Na2ZnSiTe4 (I-4, #82) | r²SCAN | unit cell volume 525.4 Å³ | number of formula units Z 2
FrRb2Ag3As2 (R-3m, #166) | r2SCAN+rVV10 | unit cell volume (hexagonal axes) 725.0 Å³ | number of formula units Z 3
Y2AuAl6Ge4 (R-3m, #166) | r²SCAN | unit cell volume (hexagonal axes) 784.7 Å³ | number of formula units Z 3
Ba2CeUSe6 (P21/c, #14) | r2SCAN+rVV10 | unit cell volume 636.8 Å³ | number of atoms in the cell 20
Pt3Cu (Cmmm, #65) | GGA-PBEsol | unit cell volume 113.7 Å³ | number of formula units Z 2 | volume per atom 14.21 Å³
SrLuAuS3 (Cmcm, #63) | r2SCAN+SOC | unit cell volume 532.9 Å³ | number of formula units Z 4
RbAgScBr5 (C2/c, #15) | r2SCAN+rVV10 | unit cell volume 1022 Å³ | number of atoms in the cell 32
Ag2SiP2 (I-42d, #122) | r²SCAN | unit cell volume (Z = 4) 375.6 Å³ | volume per atom 18.78 Å³
K2AuSb (Cmcm, #63) | GGA-PBE | unit cell volume (16 atoms) 561.1 Å³
Co6TiSiGe5 (P6mm, #183) | LDA | unit cell volume 155.8 Å³ | number of atoms in the cell 13
Sc6AlIn3N10 (Amm2, #38) | r²SCAN | unit cell volume 463.7 Å³ | number of formula units Z 2 | volume per atom 11.59 Å³
Ti2SiGe3 (C2) | GGA-PBE | unit cell volume 187.8 Å³ | number of formula units Z 2 | volume per atom 15.65 Å³